Computed values

BeTe (110) covered by AlGaAs₂ (100) [zincblende (110)]
functional: r2SCAN+rVV10 with dielectric-dependent hybrid r2SCAN band edges
remark: not checked against measurements
valence band offset ΔE_v (positive if lower in BeTe): 0.14 eV
conduction band offset ΔE_c (positive if lower in BeTe): -0.72 eV

Pnma Ca2SiO4(010) on R-3m RbYS2(10-14)
functional: r2SCAN+rVV10 with HSE06 band edges
valence band offset ΔE_v (positive if lower in RbYS₂): -1.78 eV
conduction band offset ΔE_c (positive if lower in RbYS₂): 0.930 eV

hexagonal CdS (101̄0) covered by ThNiSn (100), lattice match 2
functional: r2SCAN+rVV10 with HSE06 band edges
valence band offset ΔE_v (positive if lower in CdS): 1.76 eV
conduction band offset ΔE_c (positive if lower in CdS): -0.196 eV

CeO₂ (110) covered by cubic LaAlO₃ (110)
functional: r2SCAN+rVV10 with HSE06 band edges
valence band offset ΔE_v (positive if lower in CeO₂): 0.360 eV
conduction band offset ΔE_c (positive if lower in CeO₂): 1.75 eV